According to r2SCAN with HSE06 band edges, zinc on the nitrogen site (Zn_N) in Zn4P6ON12 (space group I-43m, No. 217) (μi fixed by the host's decomposition phases) (remark: further charges may be stable) has a formation energy (EF = Eg/2) of 4.69 eV.

At the r²SCAN level, Ba2Zn(BO3)2 (space group C2/m) shows an elastic constant C46 of 13.2 GPa.

At the r²SCAN level, copper-site chromium (Cr_Cu) in tetragonal SrCuO2 (on 1 of 8 sublattice sites) (remark: doubtful) shows a density of states N(E) averaged over approximately EF ± 0.4 eV of 0.139 states/eV per atom.

According to r²SCAN, PuNi3-type NdIr3 (remark: metallic, and in good metals electrons carry most of the heat) has a ratio of bulk modulus to shear modulus of 3.51, a longitudinal speed of sound of 4.21 km/s, a shear wave velocity of 1.91 km/s, a Debye-averaged speed of sound of 2.16 km/s, a T_Debye of 244 K and a minimum lattice thermal conductivity κ_min of 0.65 W m-1 K-1.

According to PBEsol, K3BiAs6Se12 (space group P-3, No. 147) ([1-100] axis strained uniaxially by +2%) has an E_strain of 1.013 meV per atom and a uniaxial stress σ (positive in tension) of 0.669 GPa.

According to r2SCAN+rVV10, Ba2AgBi (space group Fm-3m, No. 225) has a constant-volume specific heat (Cv, 298 K) of 0.167 J/g·K.

According to r²SCAN, Ca7HfN6 (space group Ibam, No. 72) has a formation energy of -1.16 eV atom⁻¹.

At the r²SCAN level, YSc4In15 (space group P4/mmm, No. 123) (remark: metallic, and in good metals electrons carry most of the heat) shows a ratio of bulk modulus to shear modulus of 2.52, a longitudinal speed of sound of 3.68 km/s, a shear wave velocity of 1.88 km/s, a Debye-averaged speed of sound of 2.10 km/s, a T_Debye of 220 K and a minimum lattice thermal conductivity κ_min of 0.51 W m-1 K-1.

At the r²SCAN level, La4In (space group I4/m) shows a DOS at the Fermi level of 1.14 per eV per atom.

According to r²SCAN, ordered Sc3ZnAl0.5In1.5 (space group I4mm, No. 107) has a formation energy of -0.50 eV atom⁻¹.

According to r2SCAN+rVV10, KICl4 (space group I4/mcm, No. 140) has a DOS effective mass md* of the conduction band of 3.1 mₑ, a NC (300 K) of 1.4e+20 cm⁻³, an energy of the next conduction band above the lowest one of 0.00 eV, a hole eff. mass of 26 mₑ, a m*_DOS,h of 25 mₑ and a VB effective density of states at 300 K of 3.2e+21 cm⁻³.

At the r²SCAN level, Hf4AgAuN2 (space group Amm2, No. 38) shows a DOS at the Fermi level of 0.27 per eV per atom.

At the r²SCAN level, θ-TaN(0001) surface (top layer half a plane of N, then Ta) shows a workfunction of 5.64 eV. In the lab, TaN (phase not stated) shows a work function of 4.3 eV (film, approximate, gate metal).

According to r2SCAN+rVV10, TlHgCl3 (space group Pnma, No. 62) has an elastic constant C44 of 11.3 GPa, an elastic constant C55 of 9.6 GPa and an elastic constant C66 of 16.6 GPa.

At the r2SCAN + SOC level, electrons in BaSn3O4 (space group P-62c) shows a maximum S²σ/τ at 300 K of 13 ×10¹⁰ W/(m K² s), a maximum S²σ/τ at 600 K of 29 ×10¹⁰ W/(m K² s) and a maximum S²σ/τ at 900 K of 44 ×10¹⁰ W/(m K² s).

According to HSE06, SrBePH (space group P3m1, No. 156) (at the lattice parameters of CaBePH) has a calculated electronic band gap of 1.91 eV.

According to r2SCAN+rVV10, NaAgPbBr4 (space group Imma) has an average on-site IFC (Na) of 33 N/m, an average on-site IFC (Ag) of 41 N/m, an average on-site IFC (Pb) of 65 N/m and an average on-site IFC (Br) of 46 N/m.

At the PBEsol level, K2Mo6Se3S3 (space group P-3) shows a D_calc of 5.40 g/cm^3 and a ΔE vs. competing phases of 2 meV per atom.

At the r²SCAN level, MoB2O6 (space group Cm) shows a bulk modulus K of 30 GPa.

At the r²SCAN level, Lu3TlC (space group Pm-3m, No. 221) shows a shear modulus of 82.0 GPa, an elastic modulus (E) of 191 GPa, a Poisson coefficient of 0.16, a D_calc of 11.5 g/cm^3, a bulk modulus of elasticity of 94.0 GPa and a universal anisotropy factor AU of 0.03.

According to r²SCAN, Nd2Ir7 (space group R-3m, No. 166) has a L* of 84, a redness (a*) of -1, a b* (CIELAB color) of 4 and a C* value in CIELAB color space of 4.

According to r2SCAN+U and HSE06, BaMn3(P2O7)2 (space group P21/c, No. 14) has a static dielectric constant of 7.9.

At the r²SCAN level, TaFeNiAl (space group F-43m, No. 216) (remark: metallic, and in good metals electrons carry most of the heat) shows a ratio of bulk modulus to shear modulus of 1.93, a longitudinal speed of sound of 5.81 km/s, a shear wave velocity of 3.22 km/s, a Debye-averaged speed of sound of 3.58 km/s, a T_Debye of 452 K and a minimum lattice thermal conductivity κ_min of 1.2 W m-1 K-1.

According to r²SCAN, CrFeRh2 (space group Pmmm, No. 47) has a chromium electric field gradient (Vzz) of 1.16 ×10²¹ V/m², a (Vxx − Vyy)/Vzz at the Cr site of 0.89, an unsigned quadrupole coupling constant (QCC) of Cr of 4.21 MHz, a highest zero-field quadrupole resonance frequency of the Cr nuclei of 2.37 MHz, an iron electric field gradient (Vzz) of -1.80 ×10²¹ V/m² and a (Vxx − Vyy)/Vzz at the Fe site of 0.07.

According to r2SCAN+U+rVV10, Cr2O2ClF (space group Pmm2, No. 25) has a total magnetic moment per atom of 1.00 μB per atom.

At the PBE0 level, ordered Rb0.5Na0.5MgAs (space group P4mm, No. 99) shows a softest optical mode frequency at q = 0 (negative if unstable) of 72.72 cm-1.

At the TM level, Hf5Mo4 (space group P-3m1, No. 164) shows a formation energy of -0.03 eV atom⁻¹.

At the r²SCAN level, CaZrO3 (space group R-3) (at 300 K) shows a median mean free path of heat carriers of 66 nm, a thermal-conductivity-weighted median phonon group velocity of 3.6 km/s and a median phonon lifetime (heat-carrying modes) of 16 ps.

At the r²SCAN level, K2GeF6 (space group P-3m1, No. 164) shows a one-dimensional rms displacement of K atoms at 0 K of 0.063 angstrom, a one-dimensional rms displacement of Ge atoms at 0 K of 0.041 angstrom and a one-dimensional rms displacement of F atoms at 0 K of 0.068 angstrom.

At the r2SCAN + SOC level, Co3Ir (space group I4/mmm, No. 139) shows a magnetocrystalline anisotropy K of 4.47 MJ/m³, an E_MAE of 0.45 meV per magnetic atom, a μ₀H_a of 6.8 T, a magnetic hardness parameter κ of 1.44, a BH_max limit of 540 kJ/m³ and a spin contribution to the magnetization of 1.65 T.

At the r²SCAN level, TiCo6Al (space group P4/mmm, No. 123) shows a formation energy of -0.16 eV atom⁻¹.

At the LDA level, Ni2Ge (space group P63/mmc, No. 194) shows a density of states N(E) averaged over approximately EF ± 0.2 eV of 0.618 states/eV per atom.